* PtBa₂ [#62]: r2SCAN meta-GGA unit cell volume 536.6 Å³, number of atoms in the cell 12
* Hg₃Se₂Te [#25]: r2SCAN meta-GGA unit cell volume 377.5 Å³, number of atoms in the cell 12, volume per atom 31.46 Å³
* Al₂WNb₃ [#123]: DFT (PBEsol) unit cell volume (Z = 1) 98.66 Å³
* Al2BiSe4 [P4/nnc]: r2SCAN meta-GGA unit cell volume (28 atoms) 782.4 Å³, volume per atom 27.94 Å³
* Al₈Ir₂Ge [#12]: DFT (PBEsol) unit cell volume 341.3 Å³, number of atoms in the cell 22
* farringtonite (Mg₃P₂O₈): DFT (PBE) unit cell volume 328.1 Å³, number of formula units Z 2
* SnCdCuAgS₄ [#82]: DFT (PBEsol) unit cell volume (16 atoms) 354.4 Å³
* GaAu₄Sr₂Ge₃ [#115]: r2SCAN meta-GGA unit cell volume (10 atoms) 213.9 Å³
* AlGa₂ScN₄ [#6]: DFT (PBEsol) unit cell volume 94.58 Å³, number of formula units Z 1, volume per atom 11.82 Å³
* AlGaCr₄ [#65]: r2SCAN meta-GGA unit cell volume 161.2 Å³, number of formula units Z 2, volume per atom 13.43 Å³
* TiTcPdAl [F-43m]: r2SCAN meta-GGA unit cell volume 230.8 Å³, number of atoms in the cell 16
* Zn₂Cd₃Te₃Se₂ [#8]: WC unit cell volume 589.0 Å³, number of atoms in the cell 20